Q: What does WC give for RuAuBi2O6 (R3, no. 146)?
A: The magnetic moment is 0.03 μ_B/atom.

Q: What does r2SCAN give for NiOF3 (C2/m) (-1.6% uniaxial strain along [010])?
A: The magnetic moment is 0.40 μ_B/atom.

Q: What does r2SCAN give for Mo5Fe3 (Cmmm, no. 65)?
A: The magnetic moment is 0.81 μ_B/atom.

Task: estimate the r2SCAN result for a FeIr2Pd(11-20) slab (R-3m, no. 166) (slab thickness = 5.4 Å).
Answer: magnetic moment 0.80 μ_B/atom

Task: estimate the r2SCAN+rVV10 result for Y2Zr2O2N2I3F (P-3m1, no. 164).
Answer: magnetic moment 0.00 μ_B/atom

Task: estimate the SCAN result for MnFe2 (Fmmm, no. 69).
Answer: magnetic moment 1.70 μ_B/atom

Q: What does r2SCAN+U give for Sr2Cu3O4Cl2 (I4/mmm)?
A: The magnetic moment is 0.09 μ_B/atom.

Task: estimate the r2SCAN+U result for Ba3MnTi2O9 (P63mc, no. 186).
Answer: magnetic moment 0.00 μ_B/atom

Q: What does r2SCAN+SOC give for NbTa2Fe3 (P4/mmm, no. 123)?
A: The magnetic moment is 0.52 μ_B/atom.

Q: What does r2SCAN+U give for lithium iron(III) pyrophosphate (P21, no. 4)?
A: The magnetic moment is 0.00 μ_B/atom.

Task: estimate the r2SCAN result for CsCrSb2S7 (C2, no. 5) (++− spin pattern).
Answer: magnetic moment 0.09 μ_B/atom

Task: estimate the HSE06 result for C15 NbCr2.
Answer: magnetic moment 0.07 μ_B/atom

Q: What does PBEsol+SOC give for a PuPd2Si2(100) slab (I4/mmm, no. 139) (slab thickness = 4.0 Å) (remark: not the ground state)?
A: The magnetic moment is 0.98 μ_B/atom.

Task: estimate the r2SCAN+rVV10 result for HfCr9 (P4/mmm, no. 123).
Answer: magnetic moment 0.18 μ_B/atom

Task: estimate the HSE06+D3(BJ) result for a 2D sheet of UNI (P4/nmm, no. 129) (2 ML).
Answer: magnetic moment 0.67 μ_B/atom

Task: estimate the r2SCAN+rVV10 result for Cu3NbTe4 (P-42m, no. 111).
Answer: magnetic moment 0.00 μ_B/atom

Q: What does PBEsol give for Co3Ga (I4/mmm, no. 139)?
A: The magnetic moment is 0.93 μ_B/atom.

Task: estimate the PBEsol+SOC result for B2 NiMn (Pm-3m, no. 221) (+2% uniaxial deformation along [001], cell otherwise fixed).
Answer: magnetic moment 2.16 μ_B/atom

Task: estimate the r2SCAN+U result for Ru2WO6 (Pna21).
Answer: magnetic moment 0.00 μ_B/atom

Q: What does r2SCAN give for Y2AgSn (P21/m, no. 11)?
A: The magnetic moment is 0.22 μ_B/atom.

Q: What does r2SCAN give for VRuIr (Cmcm, no. 63)?
A: The magnetic moment is 0.00 μ_B/atom.

Task: estimate the r2SCAN+rVV10 result for defect chalcopyrite mercury gallium selenide (I-4, no. 82).
Answer: magnetic moment 0.00 μ_B/atom

Task: estimate the r2SCAN result for NaCrTiO4 (P21/c, no. 14).
Answer: magnetic moment 0.00 μ_B/atom

Q: What does r2SCAN+SOC give for Ni6AlSi (P4/mmm, no. 123)?
A: The magnetic moment is 0.15 μ_B/atom.